Calculated properties

compound  symmetry  functional  conduction-band mass along the layers [m₀]  electron effective mass m_n* (density of states) [m₀]  N_c at 300 K [cm^-3]  splitting between the lowest and second-lowest conduction bands [eV]  hole eff. mass [m₀]  in-plane hole mass [m₀]
RbGeH  P21/m  r2SCAN+rVV10  0.16  0.48  8.4e+18  1.16  1.3  1.5